[r²SCAN+rVV10] Tl3Pb2CeTe6 (space group C2/m): energy above hull = 57 meV/atom, cohesive energy = 3.35 eV/atom, states at Fermi level = 0.61 per eV per atom, unenhanced Sommerfeld coefficient = 17.4 mJ/(mol K²), density = 7.72 g/cm³, formation energy with spin-orbit coupling = -0.575 eV/atom
[r²SCAN] Rh5Ir3 (space group P4/mmm): energy above hull = 10 meV/atom, cohesive energy = 6.09 eV/atom, states at Fermi level = 1.10 per eV per atom, unenhanced Sommerfeld coefficient = 20.72 mJ/(mol K²), density = 16.29 g/cm³, formation energy with spin-orbit coupling = -0.027 eV/atom